First-principles data

* TaP (space group P-6m2, hexagonal): r2SCAN elastic constant C<sub>11</sub> 308 GPa, elastic constant C<sub>12</sub> 122 GPa, elastic constant C<sub>13</sub> 161 GPa, elastic constant C<sub>33</sub> 446 GPa, elastic constant C<sub>44</sub> 204 GPa
* Pt<sub>3</sub>AuZn<sub>4</sub> (space group P4/mmm, tetragonal): r2SCAN elastic constant C<sub>11</sub> 270 GPa, elastic constant C<sub>12</sub> 118 GPa, elastic constant C<sub>13</sub> 151 GPa, elastic constant C<sub>33</sub> 202 GPa, elastic constant C<sub>44</sub> 60.4 GPa, elastic constant C<sub>66</sub> 54.5 GPa
* Pt<sub>2</sub>PdAl (space group Fmmm, orthorhombic): r2SCAN elastic constant C<sub>11</sub> 270 GPa, elastic constant C<sub>12</sub> 199 GPa, elastic constant C<sub>13</sub> 194 GPa, elastic constant C<sub>22</sub> 250 GPa, elastic constant C<sub>23</sub> 173 GPa, elastic constant C<sub>33</sub> 298 GPa
* FeV<sub>3</sub>O<sub>8</sub> (space group Cm, monoclinic): r2SCAN+U elastic constant C<sub>44</sub> 49.8 GPa, elastic constant C<sub>55</sub> 55.6 GPa, elastic constant C<sub>66</sub> 55.4 GPa, elastic constant C<sub>15</sub> 2.7 GPa, elastic constant C<sub>25</sub> -2.8 GPa, elastic constant C<sub>35</sub> 15.3 GPa
* Sc2ZrAl3 (space group Imma): r2SCAN elastic constant C<sub>11</sub> 158 GPa, elastic constant C<sub>12</sub> 73.0 GPa, elastic constant C<sub>13</sub> 37.2 GPa, elastic constant C<sub>22</sub> 127 GPa, elastic constant C<sub>23</sub> 72.3 GPa, elastic constant C<sub>33</sub> 160 GPa
* GaAlP2S8 (space group P222): r2SCAN+rVV10 elastic constant C<sub>11</sub> 68.5 GPa, elastic constant C<sub>12</sub> -0.5 GPa, elastic constant C<sub>13</sub> 7.6 GPa, elastic constant C<sub>22</sub> 71.2 GPa, elastic constant C<sub>23</sub> 6.9 GPa, elastic constant C<sub>33</sub> 11.9 GPa
* kesterite Cu<sub>2</sub>ZnGeSe<sub>4</sub>: r2SCAN elastic constant C<sub>11</sub> 93.5 GPa, elastic constant C<sub>12</sub> 54.8 GPa, elastic constant C<sub>13</sub> 55.8 GPa, elastic constant C<sub>33</sub> 93.5 GPa, elastic constant C<sub>44</sub> 41.8 GPa, elastic constant C<sub>66</sub> 42.2 GPa
* F6RuSr (space group P-1, No. 2): r2SCAN elastic constant C<sub>45</sub> 5.1 GPa, elastic constant C<sub>46</sub> 7.6 GPa, elastic constant C<sub>56</sub> 6.2 GPa
* Mg2InVN4 (space group Pmn21): r2SCAN elastic constant C<sub>11</sub> 239 GPa, elastic constant C<sub>12</sub> 111 GPa, elastic constant C<sub>13</sub> 102 GPa, elastic constant C<sub>22</sub> 229 GPa, elastic constant C<sub>23</sub> 93.4 GPa, elastic constant C<sub>33</sub> 212 GPa
* SrRu<sub>2</sub>Al<sub>10</sub> (space group Cmcm, orthorhombic): r2SCAN elastic constant C<sub>11</sub> 215 GPa, elastic constant C<sub>12</sub> 54.1 GPa, elastic constant C<sub>13</sub> 60.7 GPa, elastic constant C<sub>22</sub> 243 GPa, elastic constant C<sub>23</sub> 57.0 GPa, elastic constant C<sub>33</sub> 203 GPa
* C12H16BN6NaS3 (space group P-1): r2SCAN+rVV10 elastic constant C<sub>45</sub> 1.9 GPa, elastic constant C<sub>46</sub> 0.9 GPa, elastic constant C<sub>56</sub> 0.1 GPa
* Tm<sub>2</sub>AlSi<sub>2</sub> (space group Immm, orthorhombic): r2SCAN elastic constant C<sub>44</sub> 68.6 GPa, elastic constant C<sub>55</sub> 92.8 GPa, elastic constant C<sub>66</sub> 67.2 GPa
* Zn<sub>2</sub>RhO<sub>4</sub> (space group P4<sub>1</sub>22, tetragonal): r2SCAN elastic constant C<sub>11</sub> 263 GPa, elastic constant C<sub>12</sub> 122 GPa, elastic constant C<sub>13</sub> 147 GPa, elastic constant C<sub>33</sub> 239 GPa, elastic constant C<sub>44</sub> 68.2 GPa, elastic constant C<sub>66</sub> 46.3 GPa
* Ta<sub>7</sub>Mo (space group Cmmm, orthorhombic): r2SCAN elastic constant C<sub>11</sub> 289 GPa, elastic constant C<sub>12</sub> 167 GPa, elastic constant C<sub>13</sub> 171 GPa, elastic constant C<sub>22</sub> 297 GPa, elastic constant C<sub>23</sub> 168 GPa, elastic constant C<sub>33</sub> 293 GPa
* Sr<sub>3</sub>Au<sub>4</sub>P<sub>2</sub> (space group C2/m, monoclinic): r2SCAN elastic constant C<sub>44</sub> 32.7 GPa, elastic constant C<sub>55</sub> 40.1 GPa, elastic constant C<sub>66</sub> 30.9 GPa, elastic constant C<sub>15</sub> -14.1 GPa, elastic constant C<sub>25</sub> -15.0 GPa, elastic constant C<sub>35</sub> -15.1 GPa
* ZnNb<sub>4</sub>Te<sub>8</sub> (space group F-43m, cubic): r2SCAN+rVV10 elastic constant C<sub>11</sub> 99.0 GPa, elastic constant C<sub>12</sub> 38.3 GPa, elastic constant C<sub>44</sub> 36.5 GPa
* chalcopyrite CuAlTe<sub>2</sub>: r2SCAN+rVV10 and r2SCAN elastic constant C<sub>11</sub> 82.2 GPa, elastic constant C<sub>12</sub> 46.7 GPa, elastic constant C<sub>13</sub> 47.9 GPa, elastic constant C<sub>33</sub> 82.1 GPa, elastic constant C<sub>44</sub> 36.7 GPa, elastic constant C<sub>66</sub> 36.2 GPa
* Sn<sub>4</sub>Sb<sub>2</sub>P (space group R-3m, rhombohedral): r2SCAN+rVV10 elastic constant C<sub>11</sub> 103 GPa, elastic constant C<sub>12</sub> 32.2 GPa, elastic constant C<sub>13</sub> 28.5 GPa, elastic constant C<sub>33</sub> 79.2 GPa, elastic constant C<sub>44</sub> 41.7 GPa, elastic constant C<sub>14</sub> 13.5 GPa
* Mg8Ga2Ge (space group C2/m): r2SCAN elastic constant C<sub>46</sub> 2.6 GPa
* TaRu<sub>6</sub>In<sub>5</sub> (space group Cmmm, orthorhombic): r2SCAN elastic constant C<sub>44</sub> 109 GPa, elastic constant C<sub>55</sub> 109 GPa, elastic constant C<sub>66</sub> 76.3 GPa
* BaCuCoF6 (space group C2): r2SCAN+U and HSE06 elastic constant C<sub>11</sub> 89.9 GPa, elastic constant C<sub>12</sub> 44.9 GPa, elastic constant C<sub>13</sub> 52.1 GPa, elastic constant C<sub>22</sub> 95.3 GPa, elastic constant C<sub>23</sub> 47.7 GPa, elastic constant C<sub>33</sub> 80.8 GPa
* C<sub>6</sub>H<sub>7</sub>N<sub>5</sub>O<sub>4</sub>S (space group P-1, triclinic): r2SCAN+rVV10 elastic constant C<sub>44</sub> 25.9 GPa, elastic constant C<sub>55</sub> 5.7 GPa, elastic constant C<sub>66</sub> 6.6 GPa, elastic constant C<sub>14</sub> 6.6 GPa, elastic constant C<sub>15</sub> -0.1 GPa, elastic constant C<sub>16</sub> 0.8 GPa
* Nb<sub>4</sub>FeRu<sub>5</sub> (space group C2/m, monoclinic): r2SCAN elastic constant C<sub>44</sub> 101 GPa, elastic constant C<sub>55</sub> 84.7 GPa, elastic constant C<sub>66</sub> 102 GPa, elastic constant C<sub>15</sub> 17.4 GPa, elastic constant C<sub>25</sub> 7.2 GPa, elastic constant C<sub>35</sub> -33.3 GPa
* CoIr (space group C2/m, monoclinic): r2SCAN elastic constant C<sub>44</sub> 121 GPa, elastic constant C<sub>55</sub> 153 GPa, elastic constant C<sub>66</sub> 122 GPa, elastic constant C<sub>15</sub> 36.6 GPa, elastic constant C<sub>25</sub> -7.2 GPa, elastic constant C<sub>35</sub> 14.7 GPa
* TaVTe<sub>3</sub> (space group C2/m, monoclinic): r2SCAN+rVV10 elastic constant C<sub>44</sub> 43.0 GPa, elastic constant C<sub>55</sub> 3.3 GPa, elastic constant C<sub>66</sub> 16.9 GPa, elastic constant C<sub>15</sub> 2.3 GPa, elastic constant C<sub>25</sub> 3.1 GPa, elastic constant C<sub>35</sub> -3.7 GPa
* La<sub>2</sub>Mn<sub>2</sub>O<sub>3</sub>Se<sub>2</sub> (space group I4/mmm, tetragonal): r2SCAN elastic constant C<sub>11</sub> 176 GPa, elastic constant C<sub>12</sub> 74.7 GPa, elastic constant C<sub>13</sub> 51.7 GPa, elastic constant C<sub>33</sub> 90.9 GPa, elastic constant C<sub>44</sub> 39.6 GPa, elastic constant C<sub>66</sub> 64.7 GPa
* Y<sub>5</sub>Sb<sub>4</sub>S (space group I4/m, tetragonal): r2SCAN+rVV10 elastic constant C<sub>11</sub> 155 GPa, elastic constant C<sub>12</sub> 37.5 GPa, elastic constant C<sub>13</sub> 19.4 GPa, elastic constant C<sub>33</sub> 171 GPa, elastic constant C<sub>44</sub> 30.6 GPa, elastic constant C<sub>66</sub> 46.9 GPa
* YCuSe2 (space group P2/m): r2SCAN elastic constant C<sub>46</sub> 7.6 GPa
* Pr<sub>3</sub>TaO<sub>7</sub> (space group Cmcm, orthorhombic): r2SCAN elastic constant C<sub>44</sub> 68.9 GPa, elastic constant C<sub>55</sub> 103 GPa, elastic constant C<sub>66</sub> 75.4 GPa
* SnTeSe<sub>4</sub> (space group P2/m, monoclinic): r2SCAN+rVV10 elastic constant C<sub>11</sub> 84.0 GPa, elastic constant C<sub>12</sub> 27.4 GPa, elastic constant C<sub>13</sub> 11.5 GPa, elastic constant C<sub>22</sub> 94.6 GPa, elastic constant C<sub>23</sub> 12.0 GPa, elastic constant C<sub>33</sub> 28.9 GPa
* Mg4PtAu (space group P4/mmm): r2SCAN elastic constant C<sub>11</sub> 93.7 GPa, elastic constant C<sub>12</sub> 59.1 GPa, elastic constant C<sub>13</sub> 48.9 GPa, elastic constant C<sub>33</sub> 99.1 GPa, elastic constant C<sub>44</sub> 18.1 GPa, elastic constant C<sub>66</sub> 26.2 GPa
* La2MgO4 (space group I4/mmm): r2SCAN elastic constant C<sub>11</sub> 270 GPa, elastic constant C<sub>12</sub> 54.6 GPa, elastic constant C<sub>13</sub> 103 GPa, elastic constant C<sub>33</sub> 286 GPa, elastic constant C<sub>44</sub> 84.5 GPa, elastic constant C<sub>66</sub> 78.5 GPa